Simulation summary

[DFT-r2SCAN] In5PdS8 [F-43m]: E_F-referenced center of mass of the occupied S 3p partial DOS = -3.47 eV
[r2SCAN+rVV10] S2Sn3Te [Immm]: E_F-referenced center of mass of the occupied Te 5p partial DOS = -3.54 eV, S 3p electron count per atom (filled states) = 4.6, E_F-referenced center of mass of the occupied S 3p partial DOS = -3.83 eV
[DFT-r2SCAN] Cr4InS8 [F-43m]: E_F-referenced center of mass of the occupied S 3p partial DOS = -2.92 eV
[r2SCAN+rVV10] La6P3S2Te [C2/m]: E_F-referenced center of mass of the occupied Te 5s partial DOS = -11.97 eV, Te 5p electron count per atom (filled states) = 4.3, E_F-referenced center of mass of the occupied Te 5p partial DOS = -3.72 eV, S 3p electron count per atom (filled states) = 4.6, E_F-referenced center of mass of the occupied S 3p partial DOS = -4.26 eV
[r2SCAN+rVV10] Ac4AlTe3 [Pm-3m]: E_F-referenced center of mass of the occupied Te 5s partial DOS = -12.11 eV, Te 5p electron count per atom (filled states) = 4.3, E_F-referenced center of mass of the occupied Te 5p partial DOS = -3.92 eV